Calculated properties

## ordered Si0.5Ge0.5 [Ama2, no. 40]
PET-MAD-S 1.6 (machine-learned potential) results
unit cell volume: 342.4 Å³
number of atoms in the cell: 16

## TmLiS2 [P4/mmm, no. 123]
DFT (r2SCAN) results
cell volume V: 77.56 Å³
number of formula units Z: 1

## RbMoO2 [R-3m]
r²SCAN+U results
unit cell volume (hexagonal axes, Z = 3): 177.5 Å³
volume per atom: 14.79 Å³

## HgPbCs2Br6 [P4/mmm, no. 123]
SevenNet-0 (machine-learned potential) results
unit cell volume: 400.8 Å³
number of atoms in the cell: 10

## PbGeP2 [R3m]
rev-vdW-DF2 results
conventional cell volume (hexagonal axes, Z = 3): 333.0 Å³

## AlMnSi62 [R3m, no. 160]
r²SCANh results
unit-cell volume (hexagonal axes, 192 atoms): 3884 Å³
volume per atom: 20.23 Å³

## SnZrSr2O6 [I4/m, no. 87]
DFT-PBE results
cell volume V: 283.8 Å³
number of atoms in the cell: 20
volume per atom: 14.19 Å³

## HfCu2Cs2Te4 [C222, no. 21]
r²SCAN+rVV10 results
cell volume: 591.7 Å³
number of formula units Z: 2